Computed values

hexagonal barium gold phosphide (Ba₂AuP) in #194 / r2SCAN / unit cell volume (Z = 2): 297.0 Å³
2H-WSe2 in P63/mmc / PET-OMat-S+D3(BJ) (machine-learned potential) / cell volume (6 atoms): 120.0 Å³ / volume per atom: 20.00 Å³